First-principles data

TiNb₂C₂ [No. 15] by DFT-r2SCAN => states at the Fermi level 0.66 per eV per atom
Sc₄FeSe [No. 62] by DFT-r2SCAN => states at the Fermi level 0.64 per eV per atom
YMgNiPd [No. 216] by DFT-r2SCAN => states at the Fermi level 0.60 per eV per atom
Zr₄NiRu [No. 97] by DFT-r2SCAN => states at the Fermi level 1.29 per eV per atom
La₈CoRh₂Pd [No. 10] by DFT-r2SCAN => states at the Fermi level 0.89 per eV per atom
Sn₄AsSe₇ [No. 8] by r²SCAN+rVV10 => states at the Fermi level 0.33 per eV per atom
Y₇AuS₅ [No. 63] by DFT-r2SCAN => states at the Fermi level 0.50 per eV per atom
Y₈Sn₃GeTe₄ [No. 166] by r²SCAN+rVV10 => states at the Fermi level 0.14 per eV per atom
Ni₆PdCu₅ [No. 71] by DFT-r2SCAN => states at the Fermi level 0.98 per eV per atom
Er₂Ni₂In [No. 65] by DFT-r2SCAN => states at the Fermi level 0.49 per eV per atom
PdPtAgSn [No. 216] by DFT-r2SCAN => states at the Fermi level 0.37 per eV per atom
Sc5In4Al [P4/mmm] by DFT-r2SCAN => states at the Fermi level 0.53 per eV per atom